Computed values

We ran PBE on Zr<sub>3</sub>GeB<sub>4</sub> (#187) and found that its unit-cell volume (8 atoms) is 101.0 Å³ and its volume per atom is 12.62 Å³. When ordered In<sub>0.5</sub>Ga<sub>0.5</sub>As<sub>0.75</sub>Sb<sub>0.25</sub> (#156) is calculated with vdW-DF-cx, the unit-cell volume is 223.3 Å³ and the number of atoms in the cell is 8. When GeSi2N4 (P21/m) is calculated with PBE, the unit-cell volume is 160.2 Å³ and the number of formula units Z is 2. When Pb<sub>5</sub>SnS<sub>4</sub>Se<sub>2</sub> (#65) is calculated with PBEsol, the unit-cell volume is 629.3 Å³, the number of atoms in the cell is 24 and the volume per atom is 26.22 Å³.